Compound, Symmetry, Method, N_3d(E_F) of Ca in states/(eV·Ca atom), N_3d(E_F) of Cu in states/(eV·Cu atom), N_3d(E_F) of Zn in states/(eV·Zn atom)
orthorhombic CaCuZn, Pmma, DFT-r2SCAN, 0.49, 0.065, 0.006